First-principles data

Q: What does r2SCAN+D3(BJ) give for WNbSe4 in P-6m2?
A: The volume of the conventional unit cell is 127.5 Å³, the number of formula units Z is 1 and the volume per atom is 21.25 Å³.